SrMnIn3 [Pm-3m] was studied in PBEsol, where its net spin moment equals 0.00 Bohr magnetons per atom.

AuInHfO5 [P4212] was studied in r2SCAN+rVV10, where its net spin moment equals 0.00 Bohr magnetons per atom.